Simulation summary

DFT-PBEsol predicts that Ba3Bi2N7 (No. 139) has a conventional cell volume (Z = 2) of 422.2 Å³. GFN1-xTB (tight binding) gives InGa2AlP4 (P-4m2) a conventional cell volume of 183.4 Å³ and a number of formula units Z of 1. DFT (r2SCAN) predicts that Hf3TiO8 (No. 38) has a conventional cell volume (24 atoms) of 259.5 Å³. hybrid DFT (HSE06) predicts that K2InGaH4 (No. 38) (remark: doubtful: two programs disagree under PBEsol) has a conventional cell volume of 325.7 Å³, a number of formula units Z of 2 and a volume per atom of 20.35 Å³. DFT (r2SCAN) gives Mn2VAl (Fm-3m) a conventional cell volume (Z = 4) of 221.9 Å³. SevenNet-l3i5 (machine-learned potential) predicts that TiWCu (No. 107) (remark: doubtful: it relaxed to a cell whose proportions differ from the given one's by over 8%) has a conventional cell volume (Z = 2) of 88.90 Å³ and a volume per atom of 14.82 Å³. optB86b-vdW predicts that Ta12OsRu3 (No. 139) has a conventional cell volume of 537.9 Å³ and a number of formula units Z of 2. DFT (r2SCAN) predicts that HfNbTi2O8 (No. 47) has a conventional cell volume (12 atoms) of 136.1 Å³. DFT (r2SCAN) predicts that indium monoantimonide-I has a conventional cell volume of 282.0 Å³, a number of atoms in the cell of 8 and a volume per atom of 35.25 Å³. DFT (r2SCAN) gives pyrochlore Lu2V2O7 a conventional cell volume (88 atoms) of 969.8 Å³. SevenNet-0 (machine-learned potential) gives KCuO (No. 194) a conventional cell volume of 100.4 Å³ and a number of formula units Z of 2. DFT-PBEsol predicts that Ga3InO6 (No. 1) has a conventional cell volume of 115.8 Å³, a number of formula units Z of 1 and a volume per atom of 11.58 Å³. Stillinger-Weber (force field) gives Cd3Zn3S2Te2Se2 (No. 6) a conventional cell volume (Z = 1) of 312.1 Å³. DFT (r2SCAN) gives anglesite (plumbous sulfate) a conventional cell volume (24 atoms) of 319.7 Å³. DFT (LDA) predicts that Ge2AsP (No. 109) has a conventional cell volume of 293.1 Å³, a number of formula units Z of 4 and a volume per atom of 18.32 Å³. DFT (r2SCAN) gives rock-salt GeSe (Fm-3m) a conventional cell volume (8 atoms) of 177.2 Å³. r2SCAN+D3(BJ) predicts that AlB3As4 (Imm2) has a conventional cell volume (16 atoms) of 329.6 Å³ and a volume per atom of 20.60 Å³. DFT (r2SCAN) gives LaZnAsO (No. 166) a conventional cell volume (hexagonal axes, 24 atoms) of 467.8 Å³. r2SCAN+rVV10 gives Sc2ZrInO (P4/mmm) a conventional cell volume of 87.67 Å³ and a number of formula units Z of 1. r2SCAN+rVV10 predicts that Rb3I2Br (Immm) has a conventional cell volume (12 atoms) of 549.4 Å³. DFT (r2SCAN) gives Cs2ZnGeSe4 (No. 5) a conventional cell volume of 556.6 Å³ and a number of atoms in the cell of 16. r2SCAN+rVV10 predicts that PdCl2 (Cm) has a conventional cell volume (36 atoms) of 798.1 Å³ and a volume per atom of 22.17 Å³. PBE+D3(BJ) gives Re3MoS5Se3 (No. 6) a conventional cell volume of 215.0 Å³, a number of atoms in the cell of 12 and a volume per atom of 17.92 Å³. DFT (r2SCAN) predicts that Sr2Ba3CaN2Sb2 (Fmmm) has a conventional cell volume of 1195 Å³ and a number of formula units Z of 4.